Compound & Symmetry & Method & Spectral width of the hyperbolic regime [eV] & Mean imaginary part of the interband dielectric function from 800 to 2500 nm \\
\hline
Rh$_2$AgSn$_4$ & #166 & r2SCAN & 0.00 & 31 \\
Mg$_2$Pt$_3$Ga$_2$ & #166 & r2SCAN & 0.14 & 21 \\
Y5Cu2Sb & I4/mcm & r2SCAN & 0.00 & 37 \\
LaSi$_{10}$ & #194 & r2SCAN & 0.00 & 53 \\
Mg$_4$PdGa$_3$ & #25 & r2SCAN & 0.00 & 43 \\
Sr$_2$AgGa & #123 & r2SCAN & 0.00 & 23 \\
PrCo4B & P6/mmm & r2SCAN & 0.00 & 46 \\
LaAu$_4$In$_5$ & #12 & r2SCAN & 0.00 & 47 \\
Mg$_3$Ag$_8$ & #12 & r2SCAN & 0.00 & 18 \\
Y2Au4Zn5 & Fmmm & r2SCAN & 0.00 & 56 \\
PtSi & #166 & r2SCAN & 0.00 & 20 \\
LaIr5 & P6/mmm & r2SCAN & 0.00 & 66 \\